Q: What does GGA-PBE give for InAl3Sb4 in Pmm2, no. 25?
A: The cell volume V is 253.3 Å³ and the number of formula units Z is 1.

Q: What does PET-OMAD-S (machine-learned potential) give for GeSi3C3Sn in R3m, no. 160?
A: The cell volume V (hexagonal axes) is 334.4 Å³ and the number of formula units Z is 3.

Task: estimate the r²SCAN result for Ca2Nd2Sb2O in I4/mmm, no. 139.
Answer: cell volume V 386.1 Å³ and number of formula units Z 2

Q: What does vdW-DF-C09 give for Na2BaP2 in I4/mmm?
A: The cell volume V is 244.7 Å³ and the number of atoms in the cell is 10.

Task: estimate the PET-MAD-S 1.6 (machine-learned potential) result for BaHgGeSe4 in Ama2, no. 40.
Answer: cell volume V 860.6 Å³ and number of atoms in the cell 28

Task: estimate the GGA-PBEsol result for Cr3Si-type V3Pt.
Answer: cell volume V (Z = 2) 107.2 Å³ and volume per atom 13.41 Å³

Q: What does optPBE-vdW give for Nb3Pd in Pm-3n, no. 223?
A: The cell volume V is 140.6 Å³ and the number of atoms in the cell is 8.

Task: estimate the GGA-PBE result for Y2Fe3Ge5 in Ibam.
Answer: cell volume V (Z = 4) 658.8 Å³

Task: estimate the PET-OMAD-S (machine-learned potential) result for BaCaHg2As2 in P-3m1, no. 164.
Answer: cell volume V 157.5 Å³ and number of formula units Z 1

Task: estimate the HSE result for CdHg3MgSe5 in Imm2, no. 44.
Answer: cell volume V 574.8 Å³ and number of atoms in the cell 20

Q: What does HSE give for AgCuAl4 in P4/mmm, no. 123?
A: The cell volume V (Z = 1) is 103.6 Å³.

Q: What does GGA-PBEsol give for zinc-blende AlSb?
A: The cell volume V (Z = 4) is 234.7 Å³ and the volume per atom is 29.34 Å³.